Formula, Space group, Theory, Result
PbCd₂Br₆, "R3̄m, No. 166", r²SCAN+rVV10, "unit cell volume (hexagonal axes, 27 atoms) 825.4 Å³; volume per atom 30.57 Å³"
AlB2-type yttrium diboride, "P6/mmm, No. 191", MACE-MPA-0 (machine-learned potential), unit cell volume (3 atoms) 35.85 Å³; volume per atom 11.95 Å³
LiCd2AlSe4, I-4, hybrid DFT (HSE06), unit cell volume 412.6 Å³; number of formula units Z 2
Ba₂SnF₈, "C2/m, No. 12", r²SCAN+D3(BJ)-ATM, unit cell volume 400.8 Å³; number of atoms in the cell 22
YRh₂B₂C, "I4/mmm, No. 139", r²SCAN+SOC, unit cell volume (12 atoms) 146.9 Å³
chalcopyrite Ga₂AsP, -, DFT (r2SCAN), unit cell volume 343.0 Å³; number of atoms in the cell 16; volume per atom 21.44 Å³
RbKZn₂Cl₆, "C2/c, No. 15", r²SCAN+rVV10, unit cell volume (40 atoms) 1270 Å³
Lu₃IrAl₃Si₂, "P6̄2m, No. 189", DFT (PBE), unit cell volume 165.9 Å³; number of formula units Z 1; volume per atom 18.43 Å³
CaMnTc₂O₆, "R3, No. 146", r²SCAN+U, "unit cell volume (hexagonal axes, 30 atoms) 342.9 Å³; volume per atom 11.43 Å³"
Ga₄C, "Pm3̄m, No. 221", DFT-LDA, unit cell volume (5 atoms) 76.12 Å³
V6FeIr, Pm-3, r²SCAN+rVV10, unit cell volume (8 atoms) 102.5 Å³
diamond cubic silicon, "Fd3̄m, No. 227", DFT (PBEsol), unit cell volume (8 atoms) 160.3 Å³
In3B2As5, Imm2, hybrid DFT (HSE06), unit cell volume (20 atoms) 429.5 Å³
Sn₃(P₂O₇)₂, "P2₁/c, No. 14", DFT (r2SCAN), unit cell volume 607.7 Å³; number of formula units Z 2; volume per atom 14.47 Å³
ZrTiH₂, "Pm, No. 6", DFT (PBE), unit cell volume (12 atoms) 139.2 Å³; volume per atom 11.60 Å³
Bi₃InTe₆, "R3m, No. 160", rev-vdW-DF2, unit cell volume (hexagonal axes) 1016 Å³; number of atoms in the cell 30